DFT results

AlAs with 39% GaAs, doped with 10^18.5 cm⁻³ Be, grown at 720 °C with anion share 0.5 / VASP (PBEsol) / decimal logarithm of the hole number density per cubic centimetre 18.34 / log₁₀(solubility/cm⁻³) 20.00 / thermodynamic supersaturation -0.561 eV
Br4 S1 Ta1 Tl1 in C2 / vdW-DF-cx / cell volume per atom 29.1 A^3/atom
2H-tin disulfide in P-3m1, uniaxial strain ∥ [1-100]: -2.25% / r2SCAN+D3(BJ) / theoretical bandgap 1.45 eV; vs measured: unstrained SnS2 (CdI2 type, berndtite, P-3m1): band gap = 2.2 eV
Cd2 O6 Te1 Zn1 in P-1 / r2SCAN+rVV10 / density 6.70 g cm⁻³ / decomposition energy (negative if stable) 41 meV atom⁻¹ / crystal binding energy relative to isolated atoms 3.78 eV/atom